Computed values

With r2SCAN, we obtain for SrAgHg2F8 (space group I-4m2) a conduction-band density-of-states effective mass of 10 m_e, an effective density of states in the conduction band at 300 K of 8.4e+20 cm⁻³, a spacing of the two lowest conduction bands in the spin channel of the CBM of 2.87 eV, an opposite-spin CB edge relative to the overall CB minimum of 2.10 eV, an effective mass (holes) of 43 m_e and a hole DOS mass mdh of 14 m_e.

With r2SCAN, we obtain for Sc3TiC2S2 (space group P3m1) a N_3d(EF) of Sc in states/(eV·Sc atom) of 0.40, a N_3d(EF) of Ti in states/(eV·Ti atom) of 0.95, a N_2p(EF) of C in states/(eV·C atom) of 0.056 and a N_3p(EF) of S in states/(eV·S atom) of 0.050.